Simulation summary

According to HISS, Ti₅W (P4/mmm, no. 123) has an average volume per atom of 17 Å^3/atom. At the LAK level, ordered In₀.₅Al₀.₅Sb (P4̄m2, no. 115) (+1.6% biaxial strain in the (001) plane) shows an average volume per atom of 35 Å^3/atom. According to r2SCANh, Na₂Cu₃O₄ (Pnma, no. 62) has an average volume per atom of 12 Å^3/atom. According to r2SCAN+rVV10, Ag₂ScSbO₅ (P1̄, no. 2) has an average volume per atom of 14 Å^3/atom. At the r2SCAN+rVV10 level, K₆OS₂ (P6̄2m, no. 189) shows an average volume per atom of 26 Å^3/atom. According to DFT-r2SCAN, Rb₂CdSnO₄ (I4̄, no. 82) has an average volume per atom of 19 Å^3/atom. According to DFT-r2SCAN, In₄Sn₃O₁₂ (P1, no. 1) has an average volume per atom of 12 Å^3/atom. At the DFT (LDA) level, YV₂Ge₂ (I4/mmm, no. 139) shows an average volume per atom of 16 Å^3/atom.